First-principles data

We ran r2SCAN on La2NaO6Ta (space group P21/c, no. 14) and found that its cell volume per atom is 14 A^3/atom. When BiF7Si (space group P21, no. 4) is calculated with r2SCAN, the spontaneous polarization P_s is 20.1 μC cm⁻², the upper limit of the energy barrier to polarisation reversal is 12.7 meV atom⁻¹, the polar double-well depth (upper bound) is 12.7 meV atom⁻¹, the upper bound on the theoretical polarization switching field is 11.9 MV/cm and the nonpolar reference energy per atom above the polar state is 12.7 meV atom⁻¹. We ran r2SCAN on BeHgTe3Zn (space group Cc, no. 9) and found that its lowest q = 0 optical phonon frequency ν_opt (minus sign if imaginary) is 32.09 cm⁻¹. We ran r2SCAN on AgCuLaZn3 (space group P-6m2, no. 187) and found that its ε_2 at 3 eV excluding the intraband (Drude) term is 6.5 and its ε_2 at 5 eV excluding the intraband (Drude) term is 7.5.